Simulation summary

Q: What does HSE06 + spin-orbit coupling give for p-type conduction in RhNb$_3$(PO$_4$)$_6$ [R3, rhombohedral] (remark: The holes are so heavy that they may hop rather than move in bands, which the calculation assumes)?
A: The Seebeck coefficient at 900 K (doping 1e+18 per cm³) is 802 μV/K, the Seebeck coefficient at 900 K (doping 1e+19 per cm³) is 604 μV/K and the Seebeck coefficient at 900 K (doping 1e+20 per cm³) is 406 μV/K.

Task: estimate the r2SCAN result for RbLu(SO$_4$)$_2$ [P2/c, monoclinic].
Answer: electron Frohlich coupling 3.19, electron polaron binding 148 meV, electron polaron mass 1.0 m_e and mean longitudinal polar phonon 44 meV

Task: estimate the r2SCAN result for the (10$\bar{1}$2) PrZnGa surface [P6$_3$/mmc, hexagonal].
Answer: surface energy 0.95 J/m2

Task: estimate the r²SCAN+rVV10 result for Mo$_2$C(111) with a Re(0001) overlayer.
Answer: work of separation 4.17 J/m², work of adhesion (at most twice the metal's surface energy) 4.17 J/m², contact angle 72.4 degrees and spacing 1.64 Å

Task: estimate the r²SCAN+U result for Sr$_2$FePtO$_6$ [P2$_1$/c, monoclinic].
Answer: theoretical whole band gap of the insulating spin 2.29 eV

Task: estimate the HSE06 result for interstitial arsenic diffusion in WS$_2$ [P6$_3$/mmc, hexagonal] (bulk 2H, q=-1) (remark: In r2SCAN a form with the displaced host atom further from the guest, or the host further rearranged, lies up to 0.3 eV below the lowest compact form).
Answer: migration barrier (within the (0 0 1) plane) 1.16 eV

Q: What does r2SCAN give for MgRh8 [I4/mmm]?
A: The interband ε2 (0.5 eV) is 235, the interband ε2 (0.75 eV) is 120, the interband ε2 (1 eV) is 82, the interband ε2 (1.25 eV) is 65, the interband ε2 (1.5 eV) is 48 and the interband ε2 (2 eV) is 29.

Task: estimate the r2SCAN result for Heusler Co$_2$HfGa.
Answer: sizes of spin moments (with spin-orbit coupling, Co) 1.21 μB

Task: estimate the r2SCAN result for Cd$_2$Be$_2$SSe$_3$ [P3m1, trigonal].
Answer: lowest optical phonon at the zone centre (negative if imaginary) 26.72 cm⁻¹

Q: What does PBEsol give for HoNi2RuB2 [Cmmm] (remark: 4f moments left out)?
A: The net magnetic moment is 0.00 μB/atom.

Task: estimate the r²SCAN+U result for NiCoV$_4$O$_{12}$ [C2, monoclinic] (remark: the magnetic order is undecided).
Answer: net magnetic moment 0.28 μB/atom

Task: estimate the r2SCAN result for Y$_2$CuAg$_3$ [P4mm, tetragonal].
Answer: wavelength (dip in reflectance) 720 nm and reflectance (dip in reflectance) 46 %